Computed values

formula & space group & case & functional & remark & result \\
\hline
Ni$_2$AgSn & - & (100)-oriented slab, ~9 Å thick ({0001} of the parent hexagonal lattice) & r2SCAN & - & electronic density of states near the Fermi level (within about 0.2 eV) 0.688 states/eV per atom \\
4H-SiC & No. 186 & O incorporated on the C sublattice paired with O incorporated on the C sublattice (OC–OC) & HSE06 & - & E$_{bind}$ (energy released on pairing) for O$_{\mathrm{C}}$ (q = +1) + O$_{\mathrm{C}}$ (q = +1) ⇌ (O$_{\mathrm{C}}$-O$_{\mathrm{C}}$) (q = +2) 1.38 eV; E$_{bind}$ (energy released on pairing) for O$_{\mathrm{C}}$ (q = 0) + O$_{\mathrm{C}}$ (q = 0) ⇌ (O$_{\mathrm{C}}$-O$_{\mathrm{C}}$) (q = 0) 1.33 eV; E$_{bind}$ (energy released on pairing) for O$_{\mathrm{C}}$ (q = 0) + O$_{\mathrm{C}}$ (q = 0) + e⁻ ⇌ (O$_{\mathrm{C}}$-O$_{\mathrm{C}}$) (q = -1) 1.40 eV \\
C$_9$H$_{10}$N$_4$O & No. 2 & - & r2SCAN+rVV10 & - & elastic modulus c$_{11}$ 30.7 GPa; elastic modulus c$_{12}$ 12.7 GPa; elastic modulus c$_{13}$ 22.5 GPa; elastic modulus c$_{22}$ 11.3 GPa; elastic modulus c$_{23}$ 11.7 GPa; elastic modulus c$_{33}$ 43.7 GPa \\
Pb$_3$Zn$_3$Se$_5$Te & No. 156 & - & SevenNet-l3i5 (machine-learned potential) & without LO-TO splitting & highest-frequency Γ mode without LO–TO splitting 184 1/cm \\
InAlPSb & No. 160 & - & HSE06 & - & calculated band gap E$_g$ 0.25 eV \\
BaAu$_2$F$_{12}$ & No. 215 & - & r2SCAN & - & average volume per atom 18.0 Å³ per atom \\
VRhPt$_4$ & No. 36 & - & r2SCAN & - & local magnetic moment on V 0.62 μB; local magnetic moment on Rh -0.31 μB \\
W$_8$Hg & No. 139 & - & PET-MAD-S 1.6 (machine-learned potential) & - & lowest Γ-point phonon frequency excluding acoustic modes (imaginary reported as negative) 67.85 1/cm \\
HfPd & P4/nmm & - & PBEsol & - & single-crystal elastic constant C13 119.6 GPa; single-crystal elastic constant C33 221.2 GPa; single-crystal elastic constant C44 77.63 GPa; polycrystalline Poisson's ratio ν (Hill average) 0.333; longitudinal sound speed in the polycrystalline material 4.081 km/s; transverse sound velocity v$_t$ of the polycrystalline aggregate 2.041 km/s \\
FeCu4Zn5 & P4/mmm & - & r2SCAN & - & shear modulus μ 49.4 GPa; Young's modulus 132 GPa; Poisson's ratio σ 0.34; crystal density 8.48 g/cm³; hydrostatic bulk modulus 135 GPa; universal elastic anisotropy (A$_U$) 3.1 \\
CaCe2PN5 & I4/mcm & - & r2SCAN & - & shear modulus μ 80 GPa; Young's modulus 207 GPa \\
MgRhGe & No. 139 & - & r2SCAN & - & imaginary part of the interband dielectric function at 0.5 eV 28; imaginary part of the interband dielectric function at 0.75 eV 21; imaginary part of the interband dielectric function at 1 eV 11; imaginary part of the interband dielectric function at 1.25 eV 14; imaginary part of the interband dielectric function at 1.5 eV 17; imaginary part of the interband dielectric function at 2 eV 17 \\